First-principles data

Crystal  Space group  System  Theory  Remark  Result
Zr6MnIn2  P-62m  -  r²SCAN  without LO-TO splitting  highest Γ-point phonon frequency 228 cm-1
monoclinic CaPdSi  P21/c  -  r²SCAN  -  Drude plasma energy 2.9 eV; root-mean-square Fermi velocity 0.41 ×10⁶ m/s; total DOS at the Fermi level (both spins) 0.38 per eV per atom; electron–phonon mass-enhancement parameter λ 0.53; transport EPC parameter 0.52; phonon energy at which the cumulative transport electron-phonon coupling reaches half its total 13 meV
tetragonal Sr2Ag2SeSF2  P4mm  -  r²SCAN  -  electronic contribution to the dielectric constant 4.89; ε_ion 12.3; refractive index 2.21; linear birefringence 0.248; reflectance R (hν < Eg) 0.142; αel 21.0 Å³ per formula unit
orthorhombic PbIBr  Pnma  I-site vacancy (VI), Δμ at the growth limit of lowest defect ΔHf  r2SCAN+rVV10 with HSE06 band edges  further charges may be stable  formation energy in the +1 charge state with the Fermi level at the valence band maximum -1.17 eV; formation energy in the 0 charge state with the Fermi level at the valence band maximum 1.23 eV; formation energy in the -1 charge state with the Fermi level at the valence band maximum 3.74 eV
tetragonal SrW2Si2C  P4/mmm  -  r²SCAN  -  Fermi-level density of states 0.44 per eV per atom
rhombohedral SrSn3S4  R-3m  -  HSEsol  -  theoretical direct band gap 0.43 eV; theoretical electronic band gap Eg with SOC included 0.39 eV; theoretical density 4.80 g/cc; formation energy ΔEcp relative to the most competing phases 104 meV per atom
tetragonal K3CdH5  I4/mcm  -  r²SCAN  -  effective mass of electrons 0.59 mₑ
perovskite HoCoO3  -  -  HSE06+D3  -  ΔHf -2.63 eV/atom